{"formula": "Al1 Cu1 Li2", "sg": "P4_2/mmc", "xc": "r2SCAN+rVV10", "unit cell volume [Å³]": 108.6, "number of formula units Z": 2}
{"formula": "Bi2CuO4", "sg": "P4/ncc", "xc": "r2SCAN", "cell volume [Å³]": 422.2, "number of formula units Z": 4}
{"formula": "Mo1 Ti1", "sg": "R-3m", "xc": "PBE", "unit cell volume (hexagonal axes) [Å³]": 97.73, "number of formula units Z": 3, "volume per atom [Å³]": 16.29}
{"formula": "Ge1 Pt1 Si1 Ti2", "sg": "Cmmm", "xc": "r2SCAN", "cell volume V [Å³]": 303.9, "number of atoms in the cell": 20}
{"formula": "Al1 O7 Rb1 Se2", "sg": "R-3m", "xc": "r2SCAN", "unit cell volume (hexagonal axes, 66 atoms) [Å³]": 1002}
{"formula": "ilmenite LiNbO3", "xc": "AM05", "cell volume (hexagonal axes) [Å³]": 341.6, "number of formula units Z": 6, "volume per atom [Å³]": 11.39}
{"formula": "wurtzite InN", "sg": "P6_3mc", "xc": "GFN1-xTB (tight binding)", "cell volume V [Å³]": 69.67, "number of atoms in the cell": 4}
{"formula": "Ba1 Cu1 Nd2 O5", "sg": "P4/mbm", "xc": "BLYP", "cell volume (18 atoms) [Å³]": 279.5}